DFT results

When the (201) surface of Cs2PbTe3 (space group C2/m) is calculated with r2SCAN+rVV10, the surface energy is 0.3 J/m².
When In2 Pt3 Sn1 (space group P6/mmm) is calculated with r2SCAN meta-GGA, the bulk modulus is 138 GPa.
When Np1 O6 Sc1 Zr1 (space group P4_2nm) is calculated with r2SCAN meta-GGA, the site moments (Np) is 1.83 μB.
When holes in La3ReO8 (space group Cmcm) is calculated with HSE06+SOC, the Seebeck coefficient at 600 K (doping 1e+18 per cm³) is 796 μV/K, the Seebeck coefficient at 600 K (doping 1e+19 per cm³) is 597 μV/K, the Seebeck coefficient at 600 K (doping 1e+20 per cm³) is 399 μV/K and the Seebeck coefficient at 600 K (doping 1e+21 per cm³) is 201 μV/K.
We ran r2SCAN with HSE06 band edges on a missing Ta atom in anosovite-type tantalum(V) nitride (4c site (0, 0.2, 0.25)) and found that its unpaired electrons (charge +1) is 0.00, its unpaired electrons (charge 0) is 1 and its unpaired electrons (charge -5) is 0.00.
When La8 Mg2 Y1 (space group C2/m) is calculated with r2SCAN meta-GGA, the shear modulus is 13.0 GPa, the Young's modulus is 33.6 GPa, the Poisson ratio is 0.29, the density is 5.27 g/cm³, the hydrostatic bulk modulus is 26.5 GPa and the universal anisotropy index is 5.2.
When O6 Pb1 S1 Sr1 (space group P312) is calculated with HISS+SOC, the volume is 13 Å³ per atom.
We ran r2SCAN meta-GGA on Ta4Nb5Mo (space group P4/mmm) and found that its nearest neighbours (Nb–Mo) is 2.80 Å and its nearest neighbours (Ta–Nb) is 2.85 Å.
When Fe1 Np1 O5 Sr1 (space group C2/c) is calculated with r2SCAN+U, the site moments (Fe) is 3.29 μB and the site moments (Np) is 1.06 μB.
When Ca1 Cd2 F6 (space group P4_2/mnm) is calculated with r2SCAN+SOC, the valence spin splitting is 0.00 meV, the valence spin splitting coefficient α is 0.00 eV Å, the conduction spin splitting is 0.00 meV and the conduction spin splitting coefficient α is 0.00 eV Å.
When the Mn3 Nb3 Si2 Zn1(12-31) surface (space group P-6) is calculated with r2SCAN meta-GGA, the surface energy is 2.4 J/m².
When C41 Si39 (space group P1) is calculated with r2SCAN meta-GGA, the energy of formation is -0.3 eV per atom.
We ran B1WC on Fr4 Sb2 Zn1 (space group R-3m) and found that its calculated band gap is 1.3 eV.
When Bi1 Mn2 O6 P1 (space group Pnma) is calculated with r2SCAN+U, the volume is 13 Å³ per atom.
When Sc1 Si1 Y1 (space group I4/mmm) is calculated with GGA-PBEsol, the lowest optical phonon at the zone centre (negative if imaginary) is 111.2 cm⁻¹.
We ran r2SCAN with HSE06 band edges on substitutional Te on the Sb site in Ag1 Ca1 Sb1 (space group Pnma) (growth conditions most conducive to defect formation) (remark: further charges may be stable) and found that its formation energy with Fermi level at valence band top (charge +1) is 1.16 eV and its formation energy with Fermi level at valence band top (charge 0) is 1.56 eV.
When MgSnTeO6 (space group P-31c) is calculated with r2SCAN meta-GGA, the volume is 11 Å³ per atom.
When R3m BaTiO3(11-20) on Cm AlGa3N4(010) [wurtzite (11-20)] is calculated with r2SCAN+rVV10, the work of separation is 1.64 J/m² and the shortest distance across is 1.76 Å.
When an isolated sheet of Cl6 Cu2 Te1 (space group R-3) (1 monolayer) is calculated with mBEEF, the surface ionization energy is 6.2 eV.
When In4 Ru1 Sc5 (space group P4/mmm) is calculated with r2SCAN meta-GGA, the elastic constant (C11) is 127 GPa, the elastic constant (C12) is 47.0 GPa, the elastic constant (C13) is 75.3 GPa, the elastic constant (C33) is 79.7 GPa, the elastic constant (C44) is 63.1 GPa and the elastic constant (C66) is 51.3 GPa.
We ran r2SCAN meta-GGA on Au4 Sc1 Sr1 Zn2 (space group R-3m) and found that its volume is 20 Å³ per atom.
When Bi2 Na3 Sc1 Te6 (space group C2/m) is calculated with r2SCAN+rVV10, the band centre from the valence band top (filled shells, Te 5s) is -10.29 eV, the electrons per atom (filled shells, Te 5p) is 4.7 and the band centre from the valence band top (filled shells, Te 5p) is -1.81 eV.
When Cs2 Li2 O4 Ti1 (space group P-1) is calculated with r2SCAN meta-GGA, the rms displacement at 298 K (Ti, a) is 0.085 Å, the rms displacement at 298 K (Ti, b) is 0.088 Å, the rms displacement at 298 K (Ti, c) is 0.103 Å, the rms displacement at 298 K (O, a) is 0.114 Å, the rms displacement at 298 K (O, b) is 0.122 Å and the rms displacement at 298 K (O, c) is 0.129 Å.
We ran HSE06 hybrid DFT on Br1 Cl1 Cs2 F2 (space group I4mm) and found that its calculated band gap is 4.4 eV.
We ran r2SCAN+rVV10 shifted to the HSE06 gap on C15H14N2OS (space group P-1) and found that its refractive index at long wavelengths is 1.82, its electronic permittivity is 3.31, its refractive index at 589 nm is 1.88, its birefringence at long wavelengths is 0.198, its birefringence at 589 nm is 0.236 and its Abbe number is 17.
When Sb1 Sn1 Ti6 (space group Pm-3) is calculated with r2SCAN meta-GGA, the shear modulus is 60.9 GPa, the Young's modulus is 155 GPa, the Poisson ratio is 0.27, the density is 6.06 g/cm³, the hydrostatic bulk modulus is 114 GPa and the universal anisotropy index is 0.15.
We ran r2SCAN meta-GGA on thorium titanate (space group C2/c) and found that its field gradient Vzz (Th) is -20.2 ×10²¹ V/m², its field gradient's asymmetry (Th) is 0.54, its quadrupole coupling size (Th) is 1520 MHz, its highest NQR line (Th) is 434 MHz, its field gradient Vzz (Ti) is -2.83 ×10²¹ V/m² and its field gradient's asymmetry (Ti) is 0.79.
We ran r2SCAN+rVV10 on Sc4GeCl6 (space group Pbam) and found that its states at the Fermi level per eV per atom of its element (Sc 3d) is 0.91, its states at the Fermi level per eV per atom of its element (Ge 4s) is 0.001, its states at the Fermi level per eV per atom of its element (Ge 4p) is 0.038 and its states at the Fermi level per eV per atom of its element (Cl 3p) is 0.038.
We ran r2SCAN+rVV10 with HSE06 band edges on a film of HoMg (100) on BaWO4 (001) (remark: this method failed a lab check: a barrier's change between two metals on one substrate; 4f levels left out) and found that its electron barrier is 0.93 eV and its hole barrier is 5.29 eV.
We ran B1WC on Al1 In2 P2 Sb1 (space group P3m1) and found that its calculated smallest direct gap is 0.975 eV.
When Hg1 O2 Rb6 (space group P-31m) is calculated with r2SCAN+rVV10, the volume is 41 Å³ per atom.
We ran r2SCAN meta-GGA on Ta6Nb5Ir (space group Immm) and found that its interband ε2 (0.5 eV) is 103, its interband ε2 (0.75 eV) is 44, its interband ε2 (1 eV) is 27, its interband ε2 (1.25 eV) is 25, its interband ε2 (1.5 eV) is 25 and its interband ε2 (2 eV) is 20.